DFT results

## CaBi2O4 (C2/m)
vdW-DF-C09 results
unit cell volume: 240.6 Å³
number of formula units Z: 2
volume per atom: 17.19 Å³

## Ge3Si2 (R-3m, no. 166)
GFN1-xTB (tight binding) results
unit cell volume (hexagonal axes): 700.4 Å³
number of formula units Z: 6
volume per atom: 23.35 Å³

## GaMnCa2F9 (P21, no. 4)
PBE+U results
unit cell volume (Z = 2): 360.9 Å³

## layered perovskite Ti3La2Li2O10
r²SCAN+rVV10 results
unit cell volume: 386.6 Å³
number of formula units Z: 2

## Rh2BaSi (R-3m, no. 166)
r2SCAN results
unit cell volume (hexagonal axes): 256.2 Å³
number of atoms in the cell: 12
volume per atom: 21.35 Å³

## Hg3BeSTe3 (Amm2, no. 38)
SCAN results
unit cell volume (Z = 2): 460.9 Å³

## GaInZn4Y6 (C2/m, no. 12)
PET-OMAD-S (machine-learned potential) results
unit cell volume: 539.4 Å³
number of atoms in the cell: 24

## VTeS (C2/m)
r²SCAN+rVV10 results
unit cell volume: 260.5 Å³
number of formula units Z: 4

## Sn2Pb3S3Se2 (R3m, no. 160)
MS0 results
unit cell volume (hexagonal axes, Z = 3): 802.0 Å³

## MoWS2Se2 (Pm, no. 6)
PET-OMat-S+D3(BJ) (machine-learned potential) results
unit cell volume: 111.7 Å³
number of formula units Z: 1

## Ga4Rh5Fe (P4/mmm, no. 123)
r2SCAN results
unit cell volume (Z = 1): 134.8 Å³

## BaSi2 (barium silicide) (P6/mmm, no. 191)
TM results
unit cell volume: 72.53 Å³
number of formula units Z: 1